r2SCAN predicts that a neutral Cu interstitial defect in ordered Cd<sub>0.5</sub>Hg<sub>0.5</sub>Te in P3<sub>1</sub>21, #152 (36-atom supercell) has a largest atomic shift in the host crystal of 0.430 Å. r2SCAN predicts that a neutral H interstitial defect in MgFePO<sub>5</sub> in P1, #1 (32-atom supercell) has a largest atomic shift in the host crystal of 0.192 Å. r2SCAN predicts that a neutral F self-interstitial in PbReF<sub>6</sub> in R-3, #148 (32-atom supercell) has a largest atomic shift in the host crystal of 1.066 Å.